First-principles data

compound, symmetry, case, method, remark, result, experiment
Y3Ni, C2/m, -, DFT-r2SCAN, -, energy of the cheapest swap of two unlike atoms 3.57 eV, -
tetragonal BrCa8P5, I-4, -, DFT-r2SCAN, -, energy above hull 0.0 meV/atom; cohesive energy 3.96 eV/atom; density 2.72 g/cm³, -
Ge2TeSe, Pm, F on Te's site, r2SCAN+rVV10 with HSE06 band edges, further charges may be stable, transition level above valence band (+1/-1) 0.15 eV; transition level below conduction band (+1/-1) 0.05 eV, -
orthorhombic Ag2S4SiZn, Pmn2_1, under biaxial strain of +1% in the (001) plane, DFT-r2SCAN, -, lattice constant a 7.396 Å; lattice constant b 7.115 Å; lattice constant c 6.394 Å; density 4.318 g/cm³; mean distance to the nearest neighbour 2.261 Å; shortest distance from S to its first shell of neighbours 2.126 Å, "unstrained Ag2S4SiZn (monoclinic, Pc): density = 4.366 g/cm³ (calculated from X-ray cell)"
orthorhombic OTeV, Pmmn, -, r2SCAN+rVV10, -, elastic constant (C44) 16.2 GPa; elastic constant (C55) 11.7 GPa; elastic constant (C66) 55.8 GPa, -
tetragonal AsCaLi2P, I4mm, lattice fixed to that of Li2BaAsP, DFT-r2SCAN, -, mean distance to the nearest neighbour 2.679 Å; mean distance from the Ca site to its 16 nearest neighbours 3.415 Å, -
orthorhombic AgPdZr4, Cmmm, -, DFT-PBEsol, -, volume 20.0 Å³ per atom, -
orthorhombic Cu2In9La3, Immm, -, DFT-r2SCAN, -, elastic constant (C44) 34.2 GPa; elastic constant (C55) 40.2 GPa; elastic constant (C66) 33.9 GPa, -
In3Al3AsN4Sb, Cm, -, DFT-r2SCAN, -, volume 16.6 Å³ per atom, -
InGa7N8, Cm, "Mg on In's site, in equilibrium with the phases into which the crystal would decompose", r2SCAN with HSE06 band edges, -, formation energy with Fermi level at valence band top (charge 0) 1.53 eV; formation energy with Fermi level at valence band top (charge -1) 1.65 eV, -
monoclinic C4MnNS5, C2/c, P = 4 GPa, DFT-HSE06, -, calculated band gap 1.52 eV, -
tetragonal AgAuPdSn2, P4/nmm, -, DFT-r2SCAN, -, unscreened plasma energy of free electrons 5.52 eV; lowest plasmon 10.53 eV; plasmonic quality −ε1/ε2 at 633 nm 0.85; sunlight absorbed by an opaque piece 25 %; daylight through a 10 nm film 19 %; width of hyperbolic range 0.00 eV, -
hexagonal Al6CoGa2, P-62m, -, DFT-r2SCAN, -, colour CIELAB (L*) 86; colour CIELAB (a*) 2; colour CIELAB (b*) -3; colour CIELAB (C*) 4, -
rhombohedral Br6CaRb4, R-3c, electrons in the conduction band, HSE06 with spin–orbit coupling, -, Seebeck coefficient at 600 K (doping 1e+18 per cm³) -453 μV/K; Seebeck coefficient at 600 K (doping 1e+19 per cm³) -259 μV/K; Seebeck coefficient at 600 K (doping 1e+20 per cm³) -98 μV/K, -
Ga4SbAs3, P-43m, -, DFT-HSE06, -, calculated band gap 0.83 eV, "GaAs0.75Sb0.25 (alloy, F-43m): band gap = 1.08 eV (film, 300 K, photoemission)"
cubic ordered Sc0.75Al0.25N, Pm-3m, under biaxial strain of +1.5% in the (001) plane, DFT-HSE06, -, calculated band gap 1.43 eV, -